formula, symmetry, functional, volume of the unit cell [Å³], number of formula units Z
Sn5SiGe2, Cm, HISS, 468.0, 2